DFT results

Sr3SnO(111) deposited on BiPO4(0001) | r2SCAN+rVV10 | shortest interatomic distance across the interface 2.42 Å | interface dipole -1.90 eV
P63/mmc Cr2AlC(10-10) on F-43m ZnSe(110) | r2SCAN+rVV10 | shortest interatomic distance across the interface 2.11 Å | interface dipole 0.09 eV
tetragonal YSi2(001) deposited on Cu2ZnGeSe4(001) | r2SCAN+rVV10 | shortest interatomic distance across the interface 2.32 Å | interface dipole 0.0120 eV
Im-3m Ta(110) on I4mm Pb2ZrTiO6(110) [perovskite (100)] | r2SCAN+rVV10 | shortest interatomic distance across the interface 2.04 Å | interface dipole 1.91 eV